Computed values

barium indium oxide in Pnma, no. 62
functional: r2SCAN+U
unit cell volume (36 atoms): 613.4 Å³
volume per atom: 17.04 Å³

B20 cobalt monosilicide
functional: TM
unit cell volume: 84.14 Å³
number of formula units Z: 4

Sr2RuCuZn6 in C2/m
functional: DFT-PBEsol
unit cell volume (Z = 2): 401.6 Å³

In5NAs4 in Imm2, no. 44
functional: DFT-r2SCAN
unit cell volume: 507.3 Å³
number of atoms in the cell: 20

Ti2ZrScP2 in I4mm, no. 107
functional: optB88-vdW
unit cell volume (Z = 2): 198.5 Å³

potassium monoxide in P4_2/mnm, no. 136
functional: PBEsol+D3(BJ)
unit cell volume: 143.6 Å³
number of formula units Z: 2

VCoO2F4 in P3_1, no. 144
functional: PBE+U
unit cell volume (Z = 3): 323.8 Å³

InFe2Nb in Fm-3m, no. 225
functional: OFR2
unit cell volume: 222.3 Å³
number of atoms in the cell: 16
volume per atom: 13.89 Å³

Ba3SrNi4O8 in Imm2
functional: rigid-ion Morse (force field)
remark: doubtful: it relaxed to a cell whose proportions differ from the given one's by over 8%
unit cell volume: 536.5 Å³
number of formula units Z: 2

BaMg2Bi2 in P-3m1
functional: r2SCAN+rVV10
unit cell volume: 169.0 Å³
number of formula units Z: 1
volume per atom: 33.80 Å³

AlCo2Ta in Fm-3m, no. 225
functional: SevenNet-0 (machine-learned potential)
unit cell volume (16 atoms): 211.2 Å³

AlGa2PO7 in Cm
functional: r2SCAN+D4
unit cell volume: 234.2 Å³
number of atoms in the cell: 22

YLaMgO4 in I4mm, no. 107
functional: DFT-r2SCAN
unit cell volume (Z = 2): 178.4 Å³

Al2Zn2Y in I4/mmm, no. 139
functional: DFT-HSE06
unit cell volume: 184.9 Å³
number of atoms in the cell: 10
volume per atom: 18.49 Å³

Be2LiAs2 in P-3m1, no. 164
functional: DFT-r2SCAN
unit cell volume: 77.70 Å³
number of atoms in the cell: 5

AgIrBa2N in P4/mmm, no. 123
functional: r2SCAN+rVV10
unit cell volume: 124.8 Å³
number of formula units Z: 1

Ni3TaTi in C2/m, no. 12
functional: DFT-r2SCAN
unit cell volume (Z = 4): 262.8 Å³

Pd5B2 in C2/c, no. 15
functional: DFT-r2SCAN
unit cell volume (Z = 4): 348.3 Å³
volume per atom: 12.44 Å³

Co2LaGe2 in I4/mmm, no. 139
functional: PET-OMat-S (machine-learned potential)
unit cell volume (Z = 2): 173.0 Å³

HfEr4As2Se2S in Immm, no. 71
functional: r2SCAN+rVV10
unit cell volume (Z = 2): 432.6 Å³

GaFeRh2 in Fm-3m, no. 225
functional: DFT-r2SCAN
unit cell volume: 214.7 Å³
number of formula units Z: 4

InMg3LaAs4 in P-42m, no. 111
functional: r2SCAN+rVV10
unit cell volume: 254.6 Å³
number of formula units Z: 1

gallium orthoniobate in C2/m, no. 12
functional: PET-MAD-S 1.6 (machine-learned potential)
unit cell volume: 299.1 Å³
number of atoms in the cell: 24

NbTaO5 in Pmc2_1, no. 26
functional: DFT-r2SCAN
unit cell volume: 241.4 Å³
number of formula units Z: 2
volume per atom: 17.24 Å³

Sc2CS in P3m1
functional: MACE-MPA-0 (machine-learned potential)
unit cell volume (Z = 1): 76.92 Å³
volume per atom: 19.23 Å³

AlBiO2S in P4mm, no. 99
functional: DFT-HSE06
unit cell volume: 76.10 Å³
number of formula units Z: 1

BiIrS in Pca2_1, no. 29
functional: DFT-PBEsol
unit cell volume (Z = 4): 231.9 Å³

Zn2Ag3Sr2 in C2/m, no. 12
functional: DFT-r2SCAN
unit cell volume: 331.0 Å³
number of atoms in the cell: 14

antimony(III) selenide in Pnma, no. 62
functional: MACE-MPA-0+D3(BJ) (machine-learned potential)
unit cell volume: 547.5 Å³
number of atoms in the cell: 20

SnPtRhSc in I-4m2, no. 119
functional: r2SCAN+rVV10
unit cell volume (Z = 2): 134.1 Å³

Zn2InGa3O8 in R-3m
functional: PET-OMAD-S (machine-learned potential)
unit cell volume (hexagonal axes, 42 atoms): 460.3 Å³

magnesium fluorozirconate in R-3, no. 148
functional: DFT-r2SCAN
unit cell volume (hexagonal axes): 380.0 Å³
number of formula units Z: 3